Simulation summary

| Crystal | Symmetry | Case | Method | Remark | Result |
|---|---|---|---|---|---|
| Ga1 Mn7 N2 | P4/mmm | - | r²SCAN | - | E_form -0.4 eV per atom |
| amorphous Ge35Sb24Te29S12 | - | - | r2SCAN+rVV10 | a learned potential made the glass; this method failed its lab check; its conductivities tend to be low | κAF(600 K) 0.157 W m⁻¹ K⁻¹ |
| Pd1 S8 V4 | P63/mmc | - | r²SCAN | - | mean Bader charge on palladium atoms 0.49 e; mean Bader charge on vanadium atoms 1.45 e; mean Bader charge on sulfur atoms -0.79 e |
| Cs2TlRuOF5 | I4mm | - | r²SCAN | - | magnetization M 0.0 μB/atom |
| F1 O11 V6 | C2 | - | r2SCAN+U | - | electron occupation of the 3d subshell per vanadium atom 2.9; occupied V 3d band center relative to the Fermi level -3.77 eV; electron occupation of the 2p subshell per oxygen atom 4.9; occupied O 2p band center relative to the Fermi level -4.47 eV; electron occupation of the 2p subshell per fluorine atom 5.6; occupied F 2p band center relative to the Fermi level -6.20 eV |
| a-Sr–Ti–O (20 at.% Sr, 20 at.% Ti and 60 at.% O) | - | In at the Sr position | HSE06 | this method failed its lab check; a learned potential made the glass | standard deviation of the thermodynamic transition level ε(+1/0) with respect to the VBM, over sites 0.31 eV; standard deviation of the thermodynamic transition level ε(0/-1) with respect to the VBM, over sites 0.42 eV; standard deviation of the thermodynamic transition level ε(+1/-1) with respect to the VBM, over sites 0.36 eV |
| Ba1 Ge4 Ir4 La1 | P4/mmm | - | r²SCAN | - | magnitude of CQ(La) 51.5 MHz; highest nuclear quadrupole resonance frequency of lanthanum 11.0 MHz |
| Y2SiBr2 | R-3m | - | r2SCAN+rVV10 | - | calculated Eg 0.2 eV |
| C1 Hf2 N4 | P-3m1 | - | r²SCAN | - | G-modulus 32.1 GPa; Young's modulus E 90.8 GPa; Poisson's ratio ν 0.42; ρ 8.21 g/cc; bulk modulus 178 GPa; universal anisotropy 3.6 |
| Ba3 Ga2 In2 | Immm | - | r²SCAN | - | cell volume per atom 36 Å3/atom |
| CrSbF10 | P21/c | - | r2SCAN+U+rVV10 | - | shortest Cr–F bond length 1.68 Å; shortest Sb–F bond length 1.86 Å |
| C5H5CoN5O3 | P-1 | - | r2SCAN+rVV10 | - | hole effective mass along b 2.9 mₑ |
| ordered InTe0.5Se0.5 | P-6m2 | T = 300 K | r2SCAN+rVV10 | - | lattice thermal conductivity 5.3 W m⁻¹ K⁻¹; lattice thermal conductivity κl in the absence of isotopic disorder 5.4 W m⁻¹ K⁻¹; lattice contribution to the thermal conductivity with 100 nm grains 3.1 W m⁻¹ K⁻¹; phononic thermal diffusivity 4.3 mm²/s; heat capacity at constant volume (Cv) 1.23 MJ/(m³ K); specific-heat-weighted anharmonic phonon linewidth in percent of frequency 1.0 |
| KH2Br | Pmmn | - | r2SCAN+rVV10 | - | minimum H–H interatomic distance 0.75 Å; shortest H–Br bond length 3.12 Å; shortest K–Br bond length 3.24 Å |
| Nb14 Pd1 Ru1 | Cmmm | - | r²SCAN | - | imaginary part of the dielectric constant due to interband transitions at 3 eV 18; imaginary part of the dielectric constant due to interband transitions at 5 eV 17 |
| Ga4 Sb2 Se1 Sn1 | I-42m | Sb-on-Sn antisite, under the most favorable growth conditions for the defect | r2SCAN+rVV10 with HSE06 band edges | - | formation energy at the VBM for charge state +1 -0.17 eV; formation energy at the VBM for charge state 0 0.50 eV |
| In2Se3-oct on MoTe2 | - | - | r2SCAN+rVV10 with HSE06 band edges | unreliable, as it has next to no gap | CBO (top layer − the bottom layer) -1.152 eV |
| Co1 Fe4 Pt3 | I4/mmm | - | r²SCAN | - | C11 254 GPa; C12 166 GPa; C13 180 GPa; C33 290 GPa; C44 84.2 GPa; C66 76.6 GPa |
| FeH2C8O8F12 | P-1 | - | r2SCAN+U+rVV10 | - | spontaneous magnetization 0.13 T |
| GdZr6WO16 | I422 | - | HSEsol | - | calculated Eg 2.3 eV |
| Ca1 Cu3 Y1 | Cmcm | - | r²SCAN | - | cell volume per atom 20 Å3/atom |
| Ir(100) (Fm-3m) deposited on InP(100) (F-43m) | - | - | r2SCAN+rVV10 | - | shortest interfacial contact distance 2.34 Å; interfacial dipole shift -0.31 eV |
| SiGe(110) (F-43m)/Bi2MgO6(110) (P42/mnm) heterointerface | - | - | r2SCAN+rVV10 with HSE06 band edges | - | VBO (film − the substrate) 1.90 eV; CBO (film − the substrate) 1.84 eV |
| Cu1 La4 O11 Ti2 | P4/mmm | - | HSE06 | - | E_form -3.1 eV per atom |
| Ga6 Hf4 Ir7 | Im-3m | - | r²SCAN | - | electron occupation of the 4p subshell per gallium atom 2.4; occupied Ga 4p band center relative to the Fermi level -3.53 eV |
| C4 Hf2 O12 | P21/c | - | r2SCAN+rVV10 | - | magnetization M 0.0 μB/atom |
| Al1 Cs2 F6 Na1 | Fm-3m | - | r²SCAN | - | E_form -3.4 eV per atom |
| Fe6 Ti5 Zr1 | Cmmm | - | r²SCAN | - | bare Drude plasma energy 3.51 eV; minimum Drude plasma frequency over polarization directions 3.22 eV; position of the lowest plasmon resonance 10.19 eV; αs (opaque sample) 44 %; T_vis of a 10 nm film 11 %; width of the hyperbolic frequency range 0.00 eV |
| O1 Ti1 | Pm-3m | - | r2SCAN+U | - | maximum local magnetic moment 0.59 μB; spontaneous magnetization 0.10 T; spin polarization ratio at the Fermi energy (absolute value) 1 %; magnetic energy difference ΔE = E_other − EFM (lowest-energy other order) -5 meV per magnetic atom |
| WO3 | Pbcm | holes | HSE06 + SOC | - | thermopower S with 1e+18 carriers/cm³ at 900 K 819 μV/K; thermopower S with 1e+19 carriers/cm³ at 900 K 621 μV/K; thermopower S with 1e+20 carriers/cm³ at 900 K 423 μV/K; thermopower S with 1e+21 carriers/cm³ at 900 K 227 μV/K |
| Ba3 O4 Sn1 | Pmn21 | hole carriers | HSE06 + SOC | - | thermopower S with 1e+18 carriers/cm³ at 900 K 682 μV/K; thermopower S with 1e+19 carriers/cm³ at 900 K 484 μV/K; thermopower S with 1e+20 carriers/cm³ at 900 K 290 μV/K; thermopower S with 1e+21 carriers/cm³ at 900 K 121 μV/K |
| C9H13Cl2CoNS2 | P-1 | - | r2SCAN+rVV10 | - | mean Bader charge on nitrogen atoms -1.34 e; mean Bader charge on hydrogen atoms 0.08 e; mean Bader charge on cobalt atoms 1.16 e; mean Bader charge on carbon atoms 0.05 e; mean Bader charge on sulfur atoms 0.01 e; mean Bader charge on chlorine atoms -0.70 e |